Computed values

TPSS run on ordered Sn0.5Ge0.5Te (space group Cm) (remark: doubtful: it includes the strain energy of another functional's geometry) finished: formation energy = -0.21 eV/atom
r²SCAN run on NiBe3P2 (space group Pn-3m) finished: formation energy = -0.21 eV/atom
r²SCAN run on α-beryllium hydride (space group Ibam) finished: formation energy = -0.09 eV/atom; vs experiment: BeH2 (phase not stated): formation enthalpy = -4.6 kcal/mol (298.15 K)
r2SCANh run on BaSb2Te2S2 (space group Pnma) finished: formation energy = -0.76 eV/atom
r²SCAN run on LuSF (space group R-3m) finished: formation energy = -3.23 eV/atom
r²SCAN run on Ho2Yb7O10 (space group Cmcm) finished: formation energy = -3.34 eV/atom
r2SCAN+rVV10 run on Zn2NCl (space group Ima2) finished: formation energy = -0.63 eV/atom
r²SCAN run on LaGaSb2 (space group C2221) finished: formation energy = -0.82 eV/atom
r2SCAN+rVV10 run on BaPbO2 (space group C2/m) finished: formation energy = -2.09 eV/atom
r²SCAN run on CsLiRe2O8 (space group P-3m1) finished: formation energy = -2.02 eV/atom
r2SCAN+rVV10 run on CaGeP2 (space group Pna21) finished: formation energy = -0.65 eV/atom
r²SCAN run on Pb2MgWO6 (space group C2/m) finished: formation energy = -2.09 eV/atom